Simulation summary

Task: estimate the r2SCAN+rVV10 result for MnTi2S6 [C2/m].
Answer: shortest Mn–S bond length 2.35 Å and shortest Ti–S bond length 2.41 Å

Q: What does r²SCAN give for Sc2Ti2O5Se2 [I4/mmm]?
A: The shortest Ti–O bond length is 1.81 Å, the shortest Sc–O bond length is 2.30 Å and the shortest Sc–Se bond length is 2.83 Å.

Q: What does r²SCAN give for triclinic KLi3SiS4 [P-1]?
A: The shortest Si–S bond length is 2.10 Å, the shortest Li–S bond length is 2.38 Å and the shortest K–S bond length is 3.20 Å.

Task: estimate the r²SCAN result for monoclinic Ta6Nb3Te2S3 [P21/m].
Answer: shortest Nb–S bond length 2.48 Å, shortest Ta–S bond length 2.48 Å, distance between nearest tantalum atoms 2.83 Å and shortest Ta–Te bond length 2.86 Å